| crystal | symmetry | method | result |
|---|---|---|---|
| CoSi64 | R-3m | r²SCAN | unit cell volume (hexagonal axes) 3888 Å³; number of atoms in the cell 195; volume per atom 19.94 Å³ |
| LiAu2Zn | Fm-3m | r²SCAN | conventional cell volume (16 atoms) 241.8 Å³; volume per atom 15.11 Å³ |